Computed values

| crystal | symmetry | system | method | θCW (HSE06, fit to magnetic configurations) [K] |
|---|---|---|---|---|
| orthorhombic Fe2AlIrO6 | Pnnm | transition: Néel | HSE06 fit to orders | -1750 |